Calculated properties

BaMgF2 (R-3m) | DFT-r2SCAN | cell volume (hexagonal axes, 12 atoms) 280.6 Å³ | volume per atom 23.39 Å³
Al4AsN3 (P-43m) | DFT-r2SCAN | cell volume (Z = 1) 103.9 Å³ | volume per atom 12.98 Å³
Tc3Ir (P63/mmc) | DFT-r2SCAN | cell volume 113.1 Å³ | number of atoms in the cell 8
B2 TiCo (Pm-3m) | DFT-r2SCAN | cell volume (2 atoms) 26.68 Å³
Cd5S4Se (Imm2) | DFT-PBEsol | cell volume 509.0 Å³ | number of formula units Z 2 | volume per atom 25.45 Å³
Ba2Sr3P3H (P63cm) | DFT-r2SCAN | cell volume (18 atoms) 515.2 Å³
Hf2V2N3 (I4/mmm) | DFT-r2SCAN | cell volume (Z = 2) 159.5 Å³ | volume per atom 11.39 Å³
HfZrF8 (C222) | DFT (LDA) | cell volume 226.6 Å³ | number of formula units Z 2 | volume per atom 11.33 Å³
BeAg2SnTe3S (P1) | DFT (LDA) | cell volume (Z = 1) 207.3 Å³
RhZr3S6 (R-3) | DFT-r2SCAN | cell volume (hexagonal axes, 30 atoms) 595.8 Å³
Pt8Ag (I4/mmm) | DFT-PBEsol | cell volume (Z = 2) 276.1 Å³
NaCl-type gallium(III) antimonide | WC | cell volume (Z = 4) 185.5 Å³ | volume per atom 23.18 Å³
ScTaC2 (P4/mmm) | DFT-PBEsol | cell volume (Z = 1) 45.14 Å³
BeAg2SnTe4 (C2) | MACE-MPA-0 (machine-learned potential) | cell volume (Z = 2) 496.0 Å³
Mo2CrRuN4 (P3m1) | DFT-PBEsol | cell volume 74.25 Å³ | number of formula units Z 1 | volume per atom 9.281 Å³
NbMo3SSe7 (P3m1) | r2SCAN+rVV10 | cell volume 248.1 Å³ | number of formula units Z 1
YFeSi (P4/nmm) | DFT-r2SCAN | cell volume 109.7 Å³ | number of atoms in the cell 6 | volume per atom 18.28 Å³
B1 lithium chloride | DFT-PBEsol | cell volume (8 atoms) 129.8 Å³
Pt4Ni (I4/m) | EAM (force field) | cell volume (Z = 2) 141.2 Å³ | volume per atom 14.12 Å³
magnesium thioaluminate (C2/m) | r2SCAN+rVV10 | cell volume 249.3 Å³ | number of formula units Z 2
BaSrPd4Sn2 (P-6m2) | DFT-r2SCAN | cell volume 199.8 Å³ | number of formula units Z 1
Ge2Si3 (R3m) | DFT-PBEsol | cell volume (hexagonal axes) 630.0 Å³ | number of formula units Z 6 | volume per atom 21.00 Å³
In2VTe4 (P-3m1) | r2SCAN+rVV10 | cell volume (7 atoms) 230.7 Å³ | volume per atom 32.95 Å³
zinc aluminate spinel | DFT-HSE06 | cell volume (Z = 8) 527.5 Å³ | volume per atom 9.420 Å³